First-principles data

LiCo2Ge (space group Fm-3m) by r²SCAN -> log-log slope of magnetic moment versus volume 9.22, B 130 GPa
Y3Mg2Ag (space group P4/mmm) by r²SCAN -> log-log slope of magnetic moment versus volume 3.27, B 50.1 GPa
ScMnFeB2 (space group I-4m2) by r²SCAN -> log-log slope of magnetic moment versus volume 1.53, B 186 GPa
tetragonal SrRuO<sub>3</sub> (space group I4/mcm) by r²SCAN -> log-log slope of magnetic moment versus volume 0.14
tetragonal Sr<sub>3</sub>Ru<sub>2</sub>O<sub>7</sub> by r²SCAN -> log-log slope of magnetic moment versus volume 0.20, B 157 GPa
TiCoPdCu (space group P4mm) by r²SCAN -> log-log slope of magnetic moment versus volume 2.01, B 166 GPa
CuPdPt2O6 (space group Cmmm) by r²SCAN -> log-log slope of magnetic moment versus volume -0.26, B 214 GPa
K<sub>3</sub>Mn<sub>2</sub>O<sub>8</sub> (space group C2/m) by r2SCAN+U -> log-log slope of magnetic moment versus volume 0.12
Ga8Mn4Y (space group I4/mmm) by r²SCAN -> log-log slope of magnetic moment versus volume 1.13, B 76.3 GPa
MnCrNbTe<sub>4</sub> (space group Cm) by r²SCAN -> log-log slope of magnetic moment versus volume 0.66, B 44.2 GPa
Ta4CrMn (space group P4/mmm) by r²SCAN -> log-log slope of magnetic moment versus volume 11.1, B 222 GPa
Y<sub>6</sub>Co<sub>2</sub>Al (space group Immm) by r²SCAN -> log-log slope of magnetic moment versus volume 3.01, B 52.4 GPa
Cu<sub>2</sub>ZnMnTe<sub>4</sub> (space group I-42m) by r2SCAN+rVV10 -> log-log slope of magnetic moment versus volume 0.62, B 53.3 GPa
Sr<sub>2</sub>Ca<sub>6</sub>La (space group P-6m2) by r²SCAN -> log-log slope of magnetic moment versus volume 0.09, B 16.1 GPa
MgMnIr<sub>4</sub>Ga<sub>2</sub> (space group P4/mmm) by r²SCAN -> log-log slope of magnetic moment versus volume 0.61, B 222 GPa
ordered Ba<sub>0.375</sub>Sr<sub>0.625</sub> (space group Cmmm) by r²SCAN -> log-log slope of magnetic moment versus volume 0.71, B 10.3 GPa